Calculated properties

monoclinic SnSb3As in Cc by r2SCAN+rVV10 => effective hole mass parallel to b 0.32 m₀, hole effective mass at 7° from the a* axis 0.56 m₀, hole eff. mass (7° from c) 1.5 m₀
monoclinic LiCe2Br6 in C2/m by r2SCAN+rVV10 => effective hole mass parallel to b 6.3 m₀, hole effective mass at 5° from the a* axis 44 m₀
orthorhombic RbAgUTe3 in Cmcm by r2SCAN+rVV10 => m_h* (∥ c) 1.5 m₀, m_h* along a 12 m₀, effective hole mass parallel to b 34 m₀
trigonal BaAgRhCl6 in P312 by r2SCAN+rVV10 => m_h* (ab plane) 6.2 m₀, m_h* (∥ c) 5.3 m₀
monoclinic CeBr4 (cerium tetrabromide) in P2/c by r2SCAN+rVV10 => effective hole mass parallel to b 1.6 m₀, hole effective mass at 2° from [101] 1.8 m₀, m*_h (∥ [10−1]) 31 m₀
monoclinic WTe3O12 in P2 by r2SCAN => m* of holes at 19° from the normal to (001) 3.7 m₀, hole effective mass m_h* at 19° from [100] 7.0 m₀
CuHg2GaS4 in I-4 by r2SCAN => m_h* (ab plane) 0.97 m₀, m_h* (∥ c) 0.90 m₀
CaLaFeO4 in C2221 by r2SCAN+U => m_h* along a 0.63 m₀, m_h* (∥ c) 0.65 m₀, effective hole mass parallel to b 28 m₀
triclinic RhSnF6 in P-1 by r2SCAN => hole effective mass at 20° from [01−1] 2.8 m₀, hole effective mass at 22° from [110] 7.0 m₀, hole effective mass at 9° from [1−1−1] 13 m₀
tetragonal (PCl4)(Cl3) in P-42_1m by r2SCAN+rVV10 => m_h* (ab plane) 22 m₀, m_h* (∥ c) 24 m₀
triclinic La3Y5O12 in P1 by r2SCAN => hole effective mass at 9° from [110] 3.6 m₀, m* of holes at 9° from the normal to (001) 6.7 m₀, hole effective mass at 3° from [1−10] 8.9 m₀
trigonal TlPt2Se3 in P-3m1 by r2SCAN => m_h* (ab plane) 0.63 m₀, m_h* (∥ c) 0.18 m₀